Simulation summary

Calculations on ordered GeTe$_{0.875}$Se$_{0.125}$ (#160) with r2SCAN+rVV10 yield a vibrational free energy (50 K) of 19 meV/atom, a vibrational free energy (100 K) of 12 meV/atom, a vibrational free energy (200 K) of -16 meV/atom, a vibrational free energy (298 K) of -56 meV/atom, a vibrational free energy (600 K) of -224 meV/atom and a vibrational free energy (1000 K) of -505 meV/atom.